{"compound": "Cl6HoTb", "space_group": "C2", "method": "r²SCAN+rVV10", "unit-cell volume [Å³]": 476.8, "number of formula units Z": 2}
{"compound": "AsCa4Mg2Sb3", "space_group": "Cm", "method": "mBEEF", "unit-cell volume [Å³]": 592.0, "number of formula units Z": 2, "volume per atom [Å³]": 29.60}
{"compound": "AlAs4Ga3InN", "space_group": "Cm", "method": "DFT (r2SCAN)", "unit-cell volume [Å³]": 414.6, "number of formula units Z": 2}
{"compound": "Mg9Si5", "space_group": "P63/m", "method": "DFT (r2SCAN)", "unit-cell volume (28 atoms) [Å³]": 542.6}
{"compound": "VPtNi", "space_group": "Pmmm", "method": "DFT-PBEsol", "unit-cell volume [Å³]": 76.02, "number of atoms in the cell": 6}
{"compound": "AsCa2La3Sb3", "space_group": "P63/mcm", "method": "DFT (r2SCAN)", "unit-cell volume [Å³]": 554.8, "number of atoms in the cell": 18}
{"compound": "CIn2Ta2", "space_group": "P-3m1", "method": "DFT (r2SCAN)", "unit-cell volume [Å³]": 86.70, "number of formula units Z": 1}
{"compound": "Co2O2Sm", "space_group": "C2/m", "method": "DFT (r2SCAN)", "unit-cell volume [Å³]": 123.0, "number of formula units Z": 2, "volume per atom [Å³]": 12.30}
{"compound": "Zr2PtNi3Si4", "space_group": "P-4m2", "method": "AM05", "unit-cell volume [Å³]": 139.1, "number of atoms in the cell": 10}
{"compound": "Se4V5", "space_group": "I4/m", "method": "DFT (r2SCAN)", "unit-cell volume [Å³]": 287.2, "number of atoms in the cell": 18}
{"compound": "Pt2Ta", "space_group": "Immm", "method": "DFT (r2SCAN)", "unit-cell volume [Å³]": 94.74, "number of atoms in the cell": 6}
{"compound": "Cr2O15Ti6", "space_group": "P-1", "method": "r²SCAN+U", "unit-cell volume (46 atoms) [Å³]": 476.6}
{"compound": "double perovskite Ba2LuNbO6", "method": "DFT (LDA)", "unit-cell volume (Z = 4) [Å³]": 565.3}
{"compound": "AsB2P", "space_group": "Pna21", "method": "hybrid DFT (HSE06)", "unit-cell volume [Å³]": 200.3, "number of atoms in the cell": 16}
{"compound": "MgY2", "space_group": "P4/mmm", "method": "DFT (LDA)", "unit-cell volume [Å³]": 160.9, "number of formula units Z": 2}
{"compound": "MoGeO2", "space_group": "R-3m", "method": "DFT (r2SCAN)", "unit-cell volume (hexagonal axes) [Å³]": 141.2, "number of formula units Z": 3, "volume per atom [Å³]": 11.76}
{"compound": "Al3In2N7Sc2", "space_group": "Cm", "method": "DFT-PBEsol", "unit-cell volume (Z = 2) [Å³]": 293.0}
{"compound": "NaCl-type potassium bromide", "method": "MS2", "unit-cell volume [Å³]": 287.9, "number of formula units Z": 4, "volume per atom [Å³]": 35.99}
{"compound": "MoSiTi", "space_group": "Ima2", "method": "DFT-PBEsol", "unit-cell volume (12 atoms) [Å³]": 174.6}
{"compound": "GeIn2Te6", "space_group": "C2/c", "method": "DFT-PBEsol", "unit-cell volume (Z = 4) [Å³]": 1363, "volume per atom [Å³]": 37.87}
{"compound": "C4V3", "space_group": "Immm", "method": "DFT-PBEsol", "unit-cell volume (Z = 2) [Å³]": 108.5}
{"compound": "BiSbSnZn", "space_group": "R3m", "method": "DFT-PBE", "unit-cell volume (hexagonal axes) [Å³]": 339.4, "number of formula units Z": 3}
{"compound": "CoFeMnNi", "space_group": "I-4m2", "method": "SevenNet-l3i5 (machine-learned potential)", "unit-cell volume [Å³]": 89.63, "number of atoms in the cell": 8, "volume per atom [Å³]": 11.20}
{"compound": "Cd3ZnS4", "space_group": "I-42m", "method": "DFT (r2SCAN)", "unit-cell volume [Å³]": 380.3, "number of atoms in the cell": 16}